compound; space group; functional; result
Hf2WAu; Cmmm, orthorhombic; r2SCAN; "volume of the unit cell 150.6 Å³; number of atoms in the cell 8"
CsKMnAl4O9; Cmcm, orthorhombic; r2SCAN+U; "unit-cell volume (Z = 4) 769.9 Å³; volume per atom 12.03 Å³"
ordered Ge0.25Si0.75O2; P3, trigonal; rigid-ion Morse (force field); "cell volume V 211.5 Å³; number of atoms in the cell 12"
rock-salt AgCl; Fm-3m; PET-OMAD-S (machine-learned potential); "unit cell volume 161.5 Å³; number of formula units Z 4"
In2Ga3P2Sb3; R3m, rhombohedral; r2SCAN; "volume of the conventional unit cell (hexagonal axes) 830.0 Å³; number of formula units Z 3"
Ni3V2O8; Cmce; r2SCAN+U; "unit cell volume 555.9 Å³; number of formula units Z 4"
Cd2ZnS3; Imm2, orthorhombic; Stillinger-Weber (force field); "cell volume 276.2 Å³; number of formula units Z 2"
Ti2AlO; P6_3/mmc, hexagonal; HSE06; unit cell volume (8 atoms) 101.1 Å³
Zr2TaNb2VN2; I4mm; SevenNet-l3i5 (machine-learned potential); "unit-cell volume 483.6 Å³; number of atoms in the cell 32"
Ba3Sn3Bi4; P2/m, monoclinic; r2SCAN; "volume of the unit cell 3084 Å³; number of formula units Z 8"
B2 MgLa; Pm-3m, cubic; LDA; "unit cell volume 57.44 Å³; number of formula units Z 1"
Y4SbSe3; Cmmm; r2SCAN+rVV10; "cell volume (16 atoms) 401.6 Å³; volume per atom 25.10 Å³"
Sr2NiCu3Si2; P3m1; MACE-MPA-0 (machine-learned potential); "unit-cell volume 157.9 Å³; number of atoms in the cell 8"
K3Mg2BiO6; C2/m; r2SCAN; "volume of the conventional unit cell 327.0 Å³; number of atoms in the cell 24; volume per atom 13.62 Å³"
MnSn; P2_13, cubic; PET-OMat-S (machine-learned potential); conventional cell volume (8 atoms) 144.8 Å³
GaPO4; F-43m, cubic; PET-OMAD-S (machine-learned potential); cell volume (Z = 4) 453.1 Å³